Calculated properties

ordered Sn0.75Ge0.25O2 (Immm) by r²SCAN => a-axis thermal pressure coefficient at 300 K 3.1 MPa/K, b-axis thermal pressure coefficient at 300 K 2.5 MPa/K, thermal pressure coefficient along the c axis at 300 K 2.7 MPa/K
SiO2 (C222_1) by r²SCAN => a-axis thermal pressure coefficient at 300 K 1.0 MPa/K, b-axis thermal pressure coefficient at 300 K -0.55 MPa/K, thermal pressure coefficient along the c axis at 300 K -1.2 MPa/K
CuAl2AsSe2 (I-4m2) by r²SCAN => a-axis thermal pressure coefficient at 300 K 1.5 MPa/K, b-axis thermal pressure coefficient at 300 K 1.5 MPa/K, thermal pressure coefficient along the c axis at 300 K 1.7 MPa/K
YSn2 (Cmcm) by r²SCAN => a-axis thermal pressure coefficient at 300 K 3.0 MPa/K, b-axis thermal pressure coefficient at 300 K 2.2 MPa/K, thermal pressure coefficient along the c axis at 300 K 2.9 MPa/K
FeAl3Si2 (Pbcn) by r²SCAN => a-axis thermal pressure coefficient at 300 K 3.7 MPa/K, b-axis thermal pressure coefficient at 300 K 3.7 MPa/K, thermal pressure coefficient along the c axis at 300 K 4.2 MPa/K
ZnV2O4 (I4_1/a) by r2SCAN+U => a-axis thermal pressure coefficient at 300 K 2.8 MPa/K, b-axis thermal pressure coefficient at 300 K 2.8 MPa/K, thermal pressure coefficient along the c axis at 300 K 3.4 MPa/K
Sc2IrO6 (P4_2/mnm) by r²SCAN => a-axis thermal pressure coefficient at 300 K 2.2 MPa/K, b-axis thermal pressure coefficient at 300 K 2.2 MPa/K, thermal pressure coefficient along the c axis at 300 K 3.4 MPa/K